According to HSE06, La migration by the vacancy mechanism in BAs in F-43m (zinc-blende, on B's site, paired with a vacancy of B, charge -3) has a ΔEm for 3D migration of 3.37 eV.